Computed values

Crystal & Space group & Functional & Result \\
\hline
maghrebite (MgAl$_{2}$(AsO$_{4}$)$_{2}$(OH)$_{2}$·8H$_{2}$O) & - & DFT-r2SCAN & m$_{h}$* (12° from a) 3.5 m_0; effective hole mass along a direction 9 degrees from the crystallographic b axis 7.8 m_0; hole effective mass at 4 degrees from the direction perpendicular to the ab plane 27 m_0 \\
triclinic YNb$_{2}$O$_{5}$N & P1 & DFT-r2SCAN & effective hole mass parallel to b 0.95 m_0 \\
orthorhombic Sr$_{3}$CrN$_{4}$ & Pbca & DFT-r2SCAN & effective hole mass parallel to b 4.1 m_0; m$_{h}$* (∥ c) 6.6 m_0; a-axis hole mass m$_{h}$,a 6.9 m_0 \\
C6H8Br2Cl4N4Pd & C2/c & r2SCAN+rVV10 & m$_{h}$* (8° from a) 25 m_0; effective hole mass parallel to b 44 m_0 \\